{"formula": "Ti4Mo3Ni", "sg": "No. 47", "xc": "DFT-r2SCAN", "unit cell volume [Å³]": 120.8, "number of atoms in the cell": 8, "volume per atom [Å³]": 15.10}
{"formula": "Sn2Ga2Te5", "sg": "No. 164", "xc": "DFT (LDA)", "unit cell volume (Z = 1) [Å³]": 251.3}
{"formula": "BaAl4Se7", "sg": "No. 7", "xc": "BLYP", "unit cell volume (Z = 2) [Å³]": 709.2}
{"formula": "Ga2Se5", "sg": "No. 34", "xc": "DFT-HSE06", "cell volume V [Å³]": 374.6, "number of formula units Z": 2, "volume per atom [Å³]": 26.76}
{"formula": "MgPd2In", "sg": "Fm-3m", "xc": "DFT-r2SCAN", "unit cell volume [Å³]": 265.3, "number of formula units Z": 4, "volume per atom [Å³]": 16.58}
{"formula": "SrCaSn", "sg": "No. 62", "xc": "optB86b-vdW", "unit cell volume [Å³]": 408.1, "number of atoms in the cell": 12}
{"formula": "CsCrCl3", "sg": "No. 152", "xc": "r2SCAN+U", "unit cell volume (Z = 3) [Å³]": 398.7, "volume per atom [Å³]": 26.58}
{"formula": "Sn3As2P", "sg": "No. 139", "xc": "DFT-r2SCAN", "unit cell volume [Å³]": 276.5, "number of atoms in the cell": 12, "volume per atom [Å³]": 23.04}
{"formula": "KLi2NbS4", "sg": "I-42m", "xc": "r2SCAN+rVV10", "volume of the unit cell (Z = 2) [Å³]": 372.0, "volume per atom [Å³]": 23.25}
{"formula": "Ta3Mn8Al5", "sg": "I4/mmm", "xc": "DFT-r2SCAN", "cell volume [Å³]": 466.2, "number of formula units Z": 2, "volume per atom [Å³]": 14.57}
{"formula": "SrCo4B4", "sg": "No. 86", "xc": "DFT-r2SCAN", "volume of the conventional unit cell [Å³]": 188.8, "number of formula units Z": 2, "volume per atom [Å³]": 10.49}
{"formula": "BaFe2TiO6", "sg": "No. 12", "xc": "r2SCAN+U", "volume of the conventional unit cell [Å³]": 516.8, "number of formula units Z": 4}
{"formula": "β-GaS", "xc": "r2SCAN+rVV10", "volume of the conventional unit cell [Å³]": 172.2, "number of atoms in the cell": 8}
{"formula": "RbTlGe2Br6", "sg": "No. 15", "xc": "r2SCAN+rVV10", "cell volume V [Å³]": 1358, "number of atoms in the cell": 40}
{"formula": "TiRuIrSn", "sg": "No. 44", "xc": "MACE-MPA-0 (machine-learned potential)", "cell volume V (8 atoms) [Å³]": 125.2, "volume per atom [Å³]": 15.65}
{"formula": "Mo9Ge", "sg": "C2/m", "xc": "DFT-PBEsol", "cell volume V (20 atoms) [Å³]": 303.6}
{"formula": "ZrCuGe2", "sg": "No. 129", "xc": "DFT-r2SCAN", "unit cell volume (8 atoms) [Å³]": 132.0}
{"formula": "Cu5Zn4In", "sg": "No. 123", "xc": "DFT-r2SCAN", "conventional cell volume (Z = 1) [Å³]": 132.7}
{"formula": "Ta2MoWIr6Co6", "sg": "Imm2", "xc": "DFT-PBEsol", "unit-cell volume (32 atoms) [Å³]": 418.9}
{"formula": "GeTiO4", "sg": "No. 150", "xc": "DFT-r2SCAN", "unit cell volume (12 atoms) [Å³]": 232.8, "volume per atom [Å³]": 19.40}
{"formula": "Co3Al2Si3O12 garnet", "xc": "DFT-PBE", "cell volume V (Z = 8) [Å³]": 1542, "volume per atom [Å³]": 9.640}
{"formula": "La2NiGa10", "sg": "No. 139", "xc": "DFT-PBEsol", "volume of the conventional unit cell (Z = 2) [Å³]": 480.6, "volume per atom [Å³]": 18.49}
{"formula": "ZnHg2Se2Te", "sg": "P1", "xc": "MACE-MPA-0 (machine-learned potential)", "unit-cell volume [Å³]": 363.4, "number of atoms in the cell": 12, "volume per atom [Å³]": 30.29}
{"formula": "Pt3HgO6", "sg": "Cmmm", "xc": "rSCAN", "unit cell volume (20 atoms) [Å³]": 239.9, "volume per atom [Å³]": 11.99}
{"formula": "Ag2BiSbS2Cl4", "sg": "No. 38", "xc": "DFT (LDA)", "unit-cell volume (20 atoms) [Å³]": 435.4}
{"formula": "hexagonal Mn5Si3", "sg": "No. 193", "xc": "optB86b-vdW", "unit cell volume [Å³]": 181.3, "number of formula units Z": 2}
{"formula": "cubic SrTiO3", "sg": "Pm-3m", "xc": "DFT-r2SCAN", "volume of the unit cell (Z = 1) [Å³]": 59.65}
{"formula": "Na4SrCSe", "sg": "P-6m2", "xc": "MACE-MPA-0 (machine-learned potential)", "remark": "doubtful: it relaxed to a cell whose proportions differ from the given one's by over 8%", "volume of the conventional unit cell (7 atoms) [Å³]": 181.0, "volume per atom [Å³]": 25.86}
{"formula": "SiGe", "sg": "P63/mmc", "xc": "DFT-PBE", "unit cell volume [Å³]": 73.67, "number of atoms in the cell": 4}
{"formula": "NaLiO2", "sg": "No. 65", "xc": "DFT-PBEsol", "conventional cell volume [Å³]": 199.8, "number of formula units Z": 4, "volume per atom [Å³]": 12.49}
{"formula": "ScTe2Sb3Se", "sg": "No. 160", "xc": "MACE-MPA-0 (machine-learned potential)", "volume of the unit cell (hexagonal axes) [Å³]": 613.2, "number of atoms in the cell": 21, "volume per atom [Å³]": 29.20}
{"formula": "Sn3GeO4", "sg": "No. 146", "xc": "r2SCAN+rVV10", "cell volume V (hexagonal axes) [Å³]": 410.6, "number of formula units Z": 3, "volume per atom [Å³]": 17.11}